Computed values

In<sub>2</sub>GaAlSb<sub>4</sub> in R3m; r2SCAN+SOC; conventional cell volume (hexagonal axes) 771.2 Å³; number of formula units Z 3
NiRhPt in Cmcm; r²SCAN; conventional cell volume (12 atoms) 160.9 Å³; volume per atom 13.41 Å³
NiCuSb<sub>2</sub> in Pnnm; r²SCAN; conventional cell volume (Z = 2) 145.3 Å³
Cr<sub>2</sub>RhCo in Fm-3m; PET-OMat-S (machine-learned potential); conventional cell volume (16 atoms) 204.4 Å³; volume per atom 12.77 Å³
CuTe in R3m; HSEsol; conventional cell volume (hexagonal axes, Z = 9) 373.5 Å³
LuTaO4 in P21212; r²SCAN; conventional cell volume (Z = 2) 151.0 Å³
CaIn<sub>2</sub>P<sub>2</sub> in P6<sub>3</sub>/mmc; r2SCAN+rVV10; conventional cell volume 245.1 Å³; number of atoms in the cell 10; volume per atom 24.51 Å³
Ni<sub>4</sub>PtSn in P6/mmm; r²SCAN; conventional cell volume 77.34 Å³; number of formula units Z 1
chalcopyrite ZnSiAs<sub>2</sub>; GGA-PBEsol; conventional cell volume 342.1 Å³; number of formula units Z 4
CaLa<sub>2</sub>PtN in P4/mmm; HISS; conventional cell volume 118.5 Å³; number of atoms in the cell 5; volume per atom 23.69 Å³
Pd<sub>2</sub>Bi in Cmcm; r²SCAN; conventional cell volume 223.6 Å³; number of atoms in the cell 12
MgO2 in Pa-3; WC; conventional cell volume (Z = 4) 115.5 Å³
Mg<sub>3</sub>CdO<sub>4</sub> in C2/m; MACE-MPA-0 (machine-learned potential); conventional cell volume 169.7 Å³; number of formula units Z 2
Hf2ZrNi2Pd2As4 in Fmm2; HSE06; conventional cell volume 816.7 Å³; number of atoms in the cell 44; volume per atom 18.56 Å³
Al<sub>2</sub>PSb in P-4m2; LDA; conventional cell volume 95.59 Å³; number of atoms in the cell 4; volume per atom 23.90 Å³
Ga<sub>4</sub>P<sub>3</sub>Sb in I-42m; GGA-PBEsol; conventional cell volume 350.9 Å³; number of formula units Z 2
C<sub>15</sub>H<sub>14</sub>ClN<sub>5</sub>O<sub>4</sub> in C2/c; r2SCAN+rVV10; conventional cell volume 1466 Å³; number of atoms in the cell 156
Ag5Pd in P-62m; PET-OMAD-S (machine-learned potential); conventional cell volume (6 atoms) 97.48 Å³
K<sub>2</sub>TaNbO<sub>6</sub> in Pm; MACE-MPA-0 (machine-learned potential); conventional cell volume (10 atoms) 134.1 Å³
NiSe in Fm-3m; GGA-PBE; conventional cell volume (Z = 4) 125.6 Å³
Ti2Ni2Pt in I4/mmm; r²SCAN; conventional cell volume (Z = 2) 135.7 Å³; volume per atom 13.57 Å³
LiYS<sub>2</sub> in I4<sub>1</sub>/amd; r²SCAN; conventional cell volume (Z = 4) 329.8 Å³
K<sub>2</sub>MgH<sub>4</sub> in I4/mmm; HSE06; conventional cell volume (14 atoms) 218.8 Å³; volume per atom 15.63 Å³
NbMnPt<sub>4</sub>Al<sub>2</sub> in P4/mmm; PET-OMat-S (machine-learned potential) (remark: not the ground state); conventional cell volume (Z = 1) 122.0 Å³